Simulation summary

## monoclinic C$_2$Ta$_3$Ti in Pm
r2SCAN meta-GGA results
cell volume: 81.67 Å³
number of atoms in the cell: 6

## triclinic C$_{12}$H$_{12}$N$_2$O$_3$S in P$\bar{1}$
r2SCAN+rVV10 results
unit cell volume: 570.6 Å³
number of formula units Z: 2

## Ta3SeS3 in Cm
DFT (PBE) results
unit-cell volume (14 atoms): 255.9 Å³

## trigonal BaMn$_2$O$_8$P$_2$ in P$\bar{3}$
r2SCAN meta-GGA results
unit cell volume (13 atoms): 206.7 Å³

## trigonal Al$_6$CuFe$_2$Pd$_3$ in P$\bar{3}$m1
r2SCAN meta-GGA results
unit cell volume: 160.8 Å³
number of atoms in the cell: 12

## monoclinic Fe$_3$MnNi$_2$Pt$_6$ in C2/m
r2SCAN meta-GGA results
remark: not the ground state
cell volume V: 333.0 Å³
number of atoms in the cell: 24

## orthorhombic GeSi$_2$Sn in Pmm2
DFT (PBEsol) results
cell volume: 95.39 Å³
number of formula units Z: 1

## trigonal vanadium(II) fluoride in P312
r2SCAN+rVV10 results
cell volume (Z = 6): 221.9 Å³
volume per atom: 12.33 Å³

## orthorhombic RhY$_3$ in Pnma
r2SCAN meta-GGA results
unit-cell volume: 436.3 Å³
number of formula units Z: 4
volume per atom: 27.27 Å³

## body-centered tetragonal zinc oxide
SOGGA results
unit-cell volume (Z = 4): 98.77 Å³

## tetragonal BaO$_5$Ra$_2$Ti in I4/mcm
r2SCAN meta-GGA results
cell volume V (Z = 4): 673.6 Å³

## BaPd in R-3m
LAK results
unit cell volume (hexagonal axes, Z = 6): 495.1 Å³
volume per atom: 41.26 Å³